{"formula": "Ti4CAs2N", "sg": "No. 164", "xc": "r²SCAN", "bare intraband plasma frequency ħω_p [eV]": 3.41, "lowest plasmon energy ħω_pl [eV]": 21.10, "α_s (opaque sample) [%]": 46, "daylight transmittance of a 10 nm film [%]": 25, "energy width ΔE of the hyperbolic window [eV]": 0.00, "average interband dielectric loss factor ε″ over the 800–2500 nm band": 32}
{"formula": "LaFe2Ga2B", "sg": "No. 123", "xc": "r²SCAN", "bare intraband plasma frequency ħω_p [eV]": 2.00, "lowest plasmon energy ħω_pl [eV]": 14.43, "α_s (opaque sample) [%]": 48, "daylight transmittance of a 10 nm film [%]": 27, "average interband dielectric loss factor ε″ over the 800–2500 nm band": 33}
{"formula": "La2RuAuC", "sg": "No. 123", "xc": "r²SCAN", "bare intraband plasma frequency ħω_p [eV]": 4.65, "minimum unscreened ħω_p over polarizations [eV]": 3.96, "lowest plasmon energy ħω_pl [eV]": 8.09, "−ε_1/ε_2 at 633 nm": 0.26, "α_s (opaque sample) [%]": 44, "daylight transmittance of a 10 nm film [%]": 33}
{"formula": "YHfNi2Al4", "sg": "No. 38", "xc": "r²SCAN", "bare intraband plasma frequency ħω_p [eV]": 3.33, "minimum unscreened ħω_p over polarizations [eV]": 1.84, "lowest plasmon energy ħω_pl [eV]": 15.84, "α_s (opaque sample) [%]": 44, "daylight transmittance of a 10 nm film [%]": 22, "energy width ΔE of the hyperbolic window [eV]": 0.11}
{"formula": "VFeNiSi", "sg": "No. 216", "xc": "r²SCAN", "bare intraband plasma frequency ħω_p [eV]": 3.44, "minimum unscreened ħω_p over polarizations [eV]": 3.35, "lowest plasmon energy ħω_pl [eV]": 20.81, "α_s (opaque sample) [%]": 47, "daylight transmittance of a 10 nm film [%]": 20, "average interband dielectric loss factor ε″ over the 800–2500 nm band": 29}
{"formula": "Nb2PdCu", "sg": "No. 123", "xc": "r²SCAN", "bare intraband plasma frequency ħω_p [eV]": 6.48, "minimum unscreened ħω_p over polarizations [eV]": 5.59, "lowest plasmon energy ħω_pl [eV]": 14.10, "−ε_1/ε_2 at 633 nm": 0.77, "α_s (opaque sample) [%]": 32, "daylight transmittance of a 10 nm film [%]": 27}
{"formula": "La3Pd4Ag2", "sg": "No. 12", "xc": "r²SCAN", "bare intraband plasma frequency ħω_p [eV]": 2.93, "minimum unscreened ħω_p over polarizations [eV]": 2.45, "lowest plasmon energy ħω_pl [eV]": 9.51, "−ε_1/ε_2 at 633 nm": 0.16, "α_s (opaque sample) [%]": 45, "daylight transmittance of a 10 nm film [%]": 36}
{"formula": "TiFeIr4Zn2", "sg": "P4/mmm", "xc": "r²SCAN", "bare intraband plasma frequency ħω_p [eV]": 3.63, "lowest plasmon energy ħω_pl [eV]": 20.54, "α_s (opaque sample) [%]": 45, "daylight transmittance of a 10 nm film [%]": 13, "energy width ΔE of the hyperbolic window [eV]": 0.00, "average interband dielectric loss factor ε″ over the 800–2500 nm band": 20}
{"formula": "TiFePd2", "sg": "No. 123", "xc": "r²SCAN", "bare intraband plasma frequency ħω_p [eV]": 4.06, "minimum unscreened ħω_p over polarizations [eV]": 3.94, "lowest plasmon energy ħω_pl [eV]": 10.33, "α_s (opaque sample) [%]": 40, "daylight transmittance of a 10 nm film [%]": 12, "energy width ΔE of the hyperbolic window [eV]": 0.00}
{"formula": "ordered RuGa0.75Al0.25", "sg": "No. 47", "xc": "r²SCAN", "bare intraband plasma frequency ħω_p [eV]": 6.87, "minimum unscreened ħω_p over polarizations [eV]": 6.27, "lowest plasmon energy ħω_pl [eV]": 2.02, "spectral width of the transmission window above the plasmon [eV]": 0.00, "−ε_1/ε_2 at 633 nm": 0.35, "α_s (opaque sample) [%]": 34}
{"formula": "Al", "sg": "No. 229", "xc": "r²SCAN", "bare intraband plasma frequency ħω_p [eV]": 13.56, "lowest plasmon energy ħω_pl [eV]": 15.90, "−ε_1/ε_2 at 633 nm": 4.7, "α_s (opaque sample) [%]": 5, "daylight transmittance of a 10 nm film [%]": 8, "average interband dielectric loss factor ε″ over the 800–2500 nm band": 50, "experiment": "Al (Fm-3m): plasma energy = 15.3 eV (Drude fit to optical data)"}
{"formula": "Fe2Rh4GaAl", "sg": "P4/mmm", "xc": "r²SCAN", "bare intraband plasma frequency ħω_p [eV]": 4.36, "minimum unscreened ħω_p over polarizations [eV]": 4.22, "α_s (opaque sample) [%]": 47, "daylight transmittance of a 10 nm film [%]": 16, "average interband dielectric loss factor ε″ over the 800–2500 nm band": 15}
{"formula": "Ba2Pt4Sn3As", "sg": "No. 115", "xc": "r²SCAN", "bare intraband plasma frequency ħω_p [eV]": 3.95, "minimum unscreened ħω_p over polarizations [eV]": 1.98, "lowest plasmon energy ħω_pl [eV]": 11.80, "−ε_1/ε_2 at 633 nm": 0.65, "α_s (opaque sample) [%]": 40, "daylight transmittance of a 10 nm film [%]": 39}
{"formula": "HfCuZn", "sg": "Immm", "xc": "r²SCAN", "bare intraband plasma frequency ħω_p [eV]": 5.40, "minimum unscreened ħω_p over polarizations [eV]": 4.29, "lowest plasmon energy ħω_pl [eV]": 15.28, "−ε_1/ε_2 at 633 nm": 0.28, "α_s (opaque sample) [%]": 41, "daylight transmittance of a 10 nm film [%]": 26}
{"formula": "Rh2PtSb", "sg": "No. 123", "xc": "r²SCAN", "bare intraband plasma frequency ħω_p [eV]": 3.35, "minimum unscreened ħω_p over polarizations [eV]": 3.22, "lowest plasmon energy ħω_pl [eV]": 19.48, "α_s (opaque sample) [%]": 39, "daylight transmittance of a 10 nm film [%]": 9, "energy width ΔE of the hyperbolic window [eV]": 0.00}
{"formula": "NbVCrMn", "sg": "F-43m", "xc": "r²SCAN", "bare intraband plasma frequency ħω_p [eV]": 5.07, "lowest plasmon energy ħω_pl [eV]": 10.49, "α_s (opaque sample) [%]": 40, "daylight transmittance of a 10 nm film [%]": 15, "average interband dielectric loss factor ε″ over the 800–2500 nm band": 32}
{"formula": "Sr2Ag3ZnSn4", "sg": "P-4m2", "xc": "r²SCAN", "bare intraband plasma frequency ħω_p [eV]": 4.73, "minimum unscreened ħω_p over polarizations [eV]": 3.43, "lowest plasmon energy ħω_pl [eV]": 11.75, "α_s (opaque sample) [%]": 41, "daylight transmittance of a 10 nm film [%]": 30, "energy width ΔE of the hyperbolic window [eV]": 0.00}
{"formula": "Ti5VC5", "sg": "C2/m", "xc": "r²SCAN", "bare intraband plasma frequency ħω_p [eV]": 3.26, "minimum unscreened ħω_p over polarizations [eV]": 3.19, "lowest plasmon energy ħω_pl [eV]": 12.24, "α_s (opaque sample) [%]": 48, "daylight transmittance of a 10 nm film [%]": 27, "energy width ΔE of the hyperbolic window [eV]": 0.00}
{"formula": "La3In4", "sg": "Cmcm", "xc": "r²SCAN", "bare intraband plasma frequency ħω_p [eV]": 1.76, "minimum unscreened ħω_p over polarizations [eV]": 1.40, "lowest plasmon energy ħω_pl [eV]": 11.42, "−ε_1/ε_2 at 633 nm": 0.04, "α_s (opaque sample) [%]": 45, "daylight transmittance of a 10 nm film [%]": 27}
{"formula": "Nd5Sb3", "sg": "No. 193", "xc": "r²SCAN+rVV10", "bare intraband plasma frequency ħω_p [eV]": 2.77, "minimum unscreened ħω_p over polarizations [eV]": 2.10, "lowest plasmon energy ħω_pl [eV]": 14.24, "α_s (opaque sample) [%]": 56, "daylight transmittance of a 10 nm film [%]": 40, "energy width ΔE of the hyperbolic window [eV]": 0.00}
{"formula": "ZrNiAl3", "sg": "P21/m", "xc": "r²SCAN", "bare intraband plasma frequency ħω_p [eV]": 3.70, "minimum unscreened ħω_p over polarizations [eV]": 2.65, "lowest plasmon energy ħω_pl [eV]": 16.62, "α_s (opaque sample) [%]": 45, "daylight transmittance of a 10 nm film [%]": 22, "energy width ΔE of the hyperbolic window [eV]": 0.00}
{"formula": "PdPt2Zn8", "sg": "No. 71", "xc": "r²SCAN", "bare intraband plasma frequency ħω_p [eV]": 6.18, "minimum unscreened ħω_p over polarizations [eV]": 5.02, "lowest plasmon energy ħω_pl [eV]": 13.61, "−ε_1/ε_2 at 633 nm": 1.0, "α_s (opaque sample) [%]": 29, "daylight transmittance of a 10 nm film [%]": 32}
{"formula": "SrAuZn2Si", "sg": "No. 107", "xc": "r²SCAN", "bare intraband plasma frequency ħω_p [eV]": 5.52, "minimum unscreened ħω_p over polarizations [eV]": 4.89, "lowest plasmon energy ħω_pl [eV]": 12.40, "α_s (opaque sample) [%]": 44, "daylight transmittance of a 10 nm film [%]": 21, "energy width ΔE of the hyperbolic window [eV]": 0.00}
{"formula": "Ag4Zn4Al", "sg": "No. 139", "xc": "r²SCAN", "bare intraband plasma frequency ħω_p [eV]": 7.88, "minimum unscreened ħω_p over polarizations [eV]": 7.18, "lowest plasmon energy ħω_pl [eV]": 9.64, "−ε_1/ε_2 at 633 nm": 1.0, "α_s (opaque sample) [%]": 21, "daylight transmittance of a 10 nm film [%]": 21}